Calculated properties

Within r²SCAN, the (111) surface of Ca2NbO4 (Pbam) is found to have a surface energy per unit area of 0.97 J/m2.